Computed values

formula & symmetry & case & method & result & lab value \\
\hline
tetragonal LaBiO2Cl2 & P4mm, tetragonal & - & r²SCANh & calculated direct gap Eg^dir 3.88 eV; theoretical density 6.52 g cm⁻³ & - \\
cubic Pd & Fm-3m, cubic & +1.2% uniaxial strain along [001] & PBEsol & theoretical density 12.13 g cm⁻³; average nearest-neighbor distance ⟨dNN⟩ 2.726 Å; shortest Pd nearest-neighbour distance 2.726 Å; largest Pd–ligand distance in the first coordination shell 2.749 Å; mean strain normal to the load axis -0.490 % & unstrained Pd (Fm-3m): density 12 g/cm³ (at STP) \\